## Ni<sub>2</sub>Li<sub>3</sub>O<sub>2</sub>F<sub>3</sub> (#139)
B3LYP results
volume of the conventional unit cell: 177.2 Å³
number of formula units Z: 2

## Ti<sub>3</sub>HfO<sub>8</sub> (#8)
PBE results
volume of the conventional unit cell: 308.3 Å³
number of formula units Z: 2
volume per atom: 12.84 Å³

## PbCs<sub>2</sub>O<sub>3</sub> (#63)
r²SCAN results
volume of the conventional unit cell: 543.3 Å³
number of formula units Z: 4

## V5Mo2Ir (I4/mmm)
r²SCAN results
volume of the conventional unit cell (16 atoms): 220.6 Å³
volume per atom: 13.79 Å³